DFT results

Task: estimate the r2SCAN result for Ba3AuAl4 [Pmmn].
Answer: Au–Al nearest-neighbor distance 2.66 Å and Ba–Au nearest-neighbor distance 3.26 Å

Task: estimate the r2SCAN result for CaCuO2 [P21/m].
Answer: minimum first-shell distance around Cu 1.845 Å and longest Cu bond length in the first coordination shell 1.867 Å

Task: estimate the r²SCAN+rVV10 result for TlCm5Se8 [I-4].
Answer: energy above the hull (EAH) 29 meV atom⁻¹, cohesion energy 5.07 eV atom⁻¹, density 9.80 g cm⁻³, total magnetic moment 7 μB per formula unit and SOC-corrected formation energy -1.842 eV atom⁻¹

Task: estimate the revPBE result for Heusler Ni2TiAl.
Answer: ΔEf -0.61 eV atom⁻¹

Q: What does r²SCAN, for the best-conducting or the mean polarisation give for Lu11Sn10 [I4/mmm] (remark: above a zero of ε1 at 0.41 eV that is too damped to count)?
A: The lowest plasmon energy (best-conducting or mean polarization) is 14.46 eV.

Task: estimate the r²SCAN+rVV10 with HSE06 band edges result for Ag2In2Se3S [C2].
Answer: p-type pinning level above the valence band edge 0.09 eV and depth of the n-type pinning level below EC -0.13 eV

Task: estimate the G0W0 with spin-orbit coupling result for Rb2RuONBr5 [Pnma].
Answer: theoretical electronic band gap 3.61 eV

Q: What does r2SCAN give for KBaPO4 [Pnma]?
A: The energy above the hull (EAH) is 0.0 meV atom⁻¹, the cohesion energy is 5.41 eV atom⁻¹ and the density is 4.13 g cm⁻³.
Experiment gives KBaPO4 (Pnma) a density of 4.14 g/cm³ (Eu-doped).

Task: estimate the r2SCAN result for Y3Au7Sn3 [P63/m].
Answer: Au–Sn nearest-neighbor distance 2.77 Å and Y–Au nearest-neighbor distance 2.95 Å

Task: estimate the rev-vdW-DF2 result for the (110) surface of Hf5Te4 [I4/m] (22.5 Å film) (remark: doubtful: it includes the strain energy of another functional's geometry).
Answer: specific surface energy 0.68 J/m2

Q: What does r2SCAN give for HfZnGe2 [P4/nmm]?
A: The unscreened Drude plasma energy is 3.10 eV, the lowest bare plasma energy over all polarisations is 1.85 eV, the position of the lowest plasmon resonance is 18.52 eV, the solar absorptance αs (opaque) is 42 %, the T_lum (film thickness 10 nm) is 19 % and the spectral extent of optical hyperbolicity is 0.00 eV.

Task: estimate the HSE06 result for the (0001) facet of KSmS2 [R-3m] (terminated by half a layer of K over S, from the bulk band edges) (remark: 4f levels left out).
Answer: surface electron affinity -0.47 eV

Q: What does r2SCAN give for Sc6MgSn [P4/mmm]?
A: The lightness (L*) is 75, the a* is 4, the colour coordinate b* is 7 and the CIELAB chroma C* is 8.

Task: estimate the r²SCAN+rVV10 result for TlGe3SbTe5 [R3m].
Answer: shear modulus G 25 GPa and tensile modulus 61 GPa

Q: What does r2SCAN give for Tl3NbO4 [Imm2] (at 4 GPa)?
A: The atomic volume is 19.0 Å^3/atom.

Q: What does r2SCAN give for Ag12AlSn3 [P4/mmm]?
A: The small-sphere absorption in water over the 400–700 nm range is 21 μm²/μm³ and the small-sphere absorption in water over the 700–1350 nm range is 1.8 μm²/μm³.